1. Cu2CdGeTeSe3 in I-42m, random solid solution: hybrid DFT (HSE06) gaps to the conduction edge at other points (zone-boundary point k = (0.5, 0.5, 0)) 1.12 eV